First-principles data

With r2SCAN, we obtain for the Y-Co-Al compound YCo2Al3 (P6/mmm, No. 191) an E_above_hull of 56 meV/atom, an E_coh of 4.52 eV per atom, a DOS at the Fermi level of 0.51 per eV per atom, a Sommerfeld parameter γ from the bare DOS at EF of 7.20 mJ/(mol K²) and a density ρ of 5.07 g/cm^3.